DFT-r2SCAN gives a disordered solid solution of AgGa0.5In0.5O2 (space group No. 166) a mean separation between nearest-neighbor gallium and oxygen atoms of 2.01 Å and a mean separation between nearest-neighbor indium and oxygen atoms of 2.16 Å.
DFT-r2SCAN gives a random alloy of Ni0.746Cu0.254 (space group Fm-3m) a ⟨dNN(Ni–Ni)⟩ of 2.47 Å, a mean separation between nearest-neighbor nickel and copper atoms of 2.49 Å and a ⟨dNN(Cu–Cu)⟩ of 2.48 Å.
DFT-r2SCAN predicts that a disordered solid solution of Ba1.3Sr0.7CuO3 (space group No. 71) has a mean separation between nearest-neighbor barium and oxygen atoms of 2.73 Å and a mean separation between nearest-neighbor strontium and oxygen atoms of 2.65 Å.
DFT-r2SCAN gives a disordered solid solution of GdGa0.75Sc0.25O3 (space group No. 62) a mean separation between nearest-neighbor gallium and oxygen atoms of 2.00 Å and a mean separation between nearest-neighbor scandium and oxygen atoms of 2.07 Å.